First-principles data

Compound, Symmetry, Functional, Result
ordered Rb0.5Na0.5CdBr3, "R3, no. 146", r2SCAN + spin-orbit coupling, spin splitting of the valence band 31 meV; CB spin splitting 0.00 meV; coefficient α of the linear-in-k spin splitting in the conduction band 0.05 eV Å
Li2Ag2ZnF6, "C2/m, no. 12", r2SCAN + spin-orbit coupling, spin splitting of the valence band 0.00 meV; valence-band spin-splitting constant 0.00 eV Å; CB spin splitting 0.00 meV; coefficient α of the linear-in-k spin splitting in the conduction band 0.00 eV Å
PbTiO3, C2/m, r2SCAN + spin-orbit coupling, spin splitting of the valence band 0.00 meV; valence-band spin-splitting constant 0.00 eV Å; CB spin splitting 0.00 meV; coefficient α of the linear-in-k spin splitting in the conduction band 0.00 eV Å
LiGa4I5, "I4, no. 79", r2SCAN + spin-orbit coupling, spin splitting of the valence band 1 meV; CB spin splitting 0.00 meV
ordered Mg0.2Cd0.8Te, "I-4m2, no. 119", r2SCAN + spin-orbit coupling, spin splitting of the valence band 0.00 meV; CB spin splitting 0.00 meV
Li4ZrF8, "Pnma, no. 62", r2SCAN + spin-orbit coupling, spin splitting of the valence band 0.00 meV; valence-band spin-splitting constant 0.00 eV Å; CB spin splitting 0.00 meV; coefficient α of the linear-in-k spin splitting in the conduction band 0.00 eV Å
K2Pb(SeO4)2, R-3m, r2SCAN + spin-orbit coupling, spin splitting of the valence band 0.00 meV; valence-band spin-splitting constant 0.00 eV Å; CB spin splitting 0.00 meV; coefficient α of the linear-in-k spin splitting in the conduction band 0.00 eV Å
C14H12O2, "P-1, no. 2", r2SCAN + spin-orbit coupling, spin splitting of the valence band 0.00 meV; valence-band spin-splitting constant 0.00 eV Å; CB spin splitting 0.00 meV; coefficient α of the linear-in-k spin splitting in the conduction band 0.00 eV Å
ScTaCo2Sb2, "Pmn21, no. 31", r2SCAN + spin-orbit coupling, spin splitting of the valence band 0.00 meV; valence-band spin-splitting constant 0.11 eV Å; CB spin splitting 0.00 meV; coefficient α of the linear-in-k spin splitting in the conduction band 0.13 eV Å
Na2TiCl6, "R-3, no. 148", r2SCAN + spin-orbit coupling, spin splitting of the valence band 0.00 meV; valence-band spin-splitting constant 0.00 eV Å; CB spin splitting 0.00 meV; coefficient α of the linear-in-k spin splitting in the conduction band 0.00 eV Å
PtSi3As2, "P1, no. 1", r2SCAN + spin-orbit coupling, spin splitting of the valence band 26 meV; CB spin splitting 3 meV; coefficient α of the linear-in-k spin splitting in the conduction band 0.18 eV Å
βII-Li2ZnSiO4, -, r2SCAN + spin-orbit coupling, spin splitting of the valence band 0.00 meV; CB spin splitting 0.00 meV
ZnScInF6, "P312, no. 149", r2SCAN + spin-orbit coupling, spin splitting of the valence band 0.00 meV; CB spin splitting 0.00 meV
ZrH2S, "R3m, no. 160", r2SCAN + spin-orbit coupling, spin splitting of the valence band 0.00 meV; valence-band spin-splitting constant 0.18 eV Å; CB spin splitting 29 meV
Pb6LaO7Cl, "C2/m, no. 12", r2SCAN + spin-orbit coupling, spin splitting of the valence band 0.00 meV; valence-band spin-splitting constant 0.00 eV Å; CB spin splitting 0.00 meV; coefficient α of the linear-in-k spin splitting in the conduction band 0.00 eV Å
SrLaCuTe2S, "Cmcm, no. 63", r2SCAN + spin-orbit coupling, spin splitting of the valence band 0.00 meV; valence-band spin-splitting constant 0.00 eV Å; CB spin splitting 0.00 meV; coefficient α of the linear-in-k spin splitting in the conduction band 0.00 eV Å
LiLaTe2, "Pmmn, no. 59", r2SCAN + spin-orbit coupling, spin splitting of the valence band 0.00 meV; valence-band spin-splitting constant 0.00 eV Å; CB spin splitting 0.00 meV; coefficient α of the linear-in-k spin splitting in the conduction band 0.00 eV Å
K2SrCdF6, "P21/c, no. 14", r2SCAN + spin-orbit coupling, spin splitting of the valence band 0.00 meV; valence-band spin-splitting constant 0.00 eV Å; CB spin splitting 0.00 meV; coefficient α of the linear-in-k spin splitting in the conduction band 0.00 eV Å
La4MgSi3O13, "P63, no. 173", r2SCAN + spin-orbit coupling, spin splitting of the valence band 0.00 meV; CB spin splitting 0.00 meV
Ag2PdF4, P21/c, r2SCAN + spin-orbit coupling, spin splitting of the valence band 0.00 meV; valence-band spin-splitting constant 0.00 eV Å; CB spin splitting 0.00 meV; coefficient α of the linear-in-k spin splitting in the conduction band 0.00 eV Å
Sr2NAt, "R-3m, no. 166", r2SCAN + spin-orbit coupling, spin splitting of the valence band 0.00 meV; valence-band spin-splitting constant 0.00 eV Å; CB spin splitting 0.00 meV; coefficient α of the linear-in-k spin splitting in the conduction band 0.00 eV Å
NaAt·2H2O, "P-1, no. 2", r2SCAN + spin-orbit coupling, spin splitting of the valence band 0.00 meV; valence-band spin-splitting constant 0.00 eV Å; CB spin splitting 0.00 meV; coefficient α of the linear-in-k spin splitting in the conduction band 0.00 eV Å
BaAgSb, "P63/mmc, no. 194", r2SCAN + spin-orbit coupling, spin splitting of the valence band 0.00 meV; valence-band spin-splitting constant 0.00 eV Å; CB spin splitting 0.00 meV; coefficient α of the linear-in-k spin splitting in the conduction band 0.00 eV Å
C4H7N5O, "P-1, no. 2", r2SCAN + spin-orbit coupling, spin splitting of the valence band 0.00 meV; valence-band spin-splitting constant 0.00 eV Å; CB spin splitting 0.00 meV; coefficient α of the linear-in-k spin splitting in the conduction band 0.00 eV Å
BaSrB2O5, "P21/c, no. 14", r2SCAN + spin-orbit coupling, spin splitting of the valence band 0.00 meV; valence-band spin-splitting constant 0.00 eV Å; CB spin splitting 0.00 meV; coefficient α of the linear-in-k spin splitting in the conduction band 0.00 eV Å
NH4CaCl3, "Pmc21, no. 26", r2SCAN + spin-orbit coupling, spin splitting of the valence band 5 meV; valence-band spin-splitting constant 0.07 eV Å; CB spin splitting 0.00 meV
Na3PdSc3O8, "R-3m, no. 166", r2SCAN + spin-orbit coupling, spin splitting of the valence band 0.00 meV; valence-band spin-splitting constant 0.00 eV Å; CB spin splitting 0.00 meV; coefficient α of the linear-in-k spin splitting in the conduction band 0.00 eV Å
NaBeGaCl4, P21/m, r2SCAN + spin-orbit coupling, spin splitting of the valence band 0.00 meV; valence-band spin-splitting constant 0.00 eV Å; CB spin splitting 0.00 meV; coefficient α of the linear-in-k spin splitting in the conduction band 0.00 eV Å
LaCuOS, P4/nmm, r2SCAN + spin-orbit coupling, spin splitting of the valence band 0.00 meV; valence-band spin-splitting constant 0.00 eV Å; CB spin splitting 0.00 meV; coefficient α of the linear-in-k spin splitting in the conduction band 0.00 eV Å
Rb3NaCe3S8, "R-3m, no. 166", r2SCAN + spin-orbit coupling, spin splitting of the valence band 0.00 meV; valence-band spin-splitting constant 0.00 eV Å; CB spin splitting 0.00 meV; coefficient α of the linear-in-k spin splitting in the conduction band 0.00 eV Å
CsLa2AgS4, "Cmcm, no. 63", r2SCAN + spin-orbit coupling, spin splitting of the valence band 0.00 meV; valence-band spin-splitting constant 0.00 eV Å; CB spin splitting 0.00 meV; coefficient α of the linear-in-k spin splitting in the conduction band 0.00 eV Å
K2C2O4·H2O, "C2/c, no. 15", r2SCAN + spin-orbit coupling, spin splitting of the valence band 0.00 meV; valence-band spin-splitting constant 0.00 eV Å; CB spin splitting 0.00 meV; coefficient α of the linear-in-k spin splitting in the conduction band 0.00 eV Å